Simulation summary

According to r2SCAN+rVV10 with HSE06 band edges, Te vacancy in MgHg2Te3 (space group Cmc21) (site 8b at 0.16 0.33 0.87, in the growth that favours it most) (remark: further charges may be stable) has a formation energy in the +2 charge state with the Fermi level at the valence band maximum of 0.52 eV and a formation energy in the 0 charge state with the Fermi level at the valence band maximum of 1.31 eV.
According to r2SCAN with HSE06 band edges, the Al_{B} defect in cubic boron arsenide (in the growth that favours it most) has a formation energy in the 0 charge state with the Fermi level at the valence band maximum of 2.09 eV.
At the r2SCAN with HSE06 band edges level, the As_{S} defect in arsenopyrite-type FeSSb (in the growth that favours it most) shows a formation energy in the 0 charge state with the Fermi level at the valence band maximum of -0.01 eV and a formation energy in the -1 charge state with the Fermi level at the valence band maximum of 0.59 eV.
According to r2SCAN+rVV10 with HSE06 band edges, the In_{Ca} defect in As4Ca3In2 (space group Pnnm) (site 2a at 0 0 0, in the growth that favours it most) has a formation energy in the +1 charge state with the Fermi level at the valence band maximum of 0.66 eV and a formation energy in the -1 charge state with the Fermi level at the valence band maximum of 1.94 eV.